DFT results

Compound & Space group & Theory & Mean Bader charge (K) [e] & Mean Bader charge (Sr) [e] & Mean Bader charge (Ce) [e] & Mean Bader charge (Se) [e] \\
\hline
K2SrCeSe4 & P2/m & r2SCAN+rVV10 & 0.80 & 1.49 & 1.88 & -1.24 \\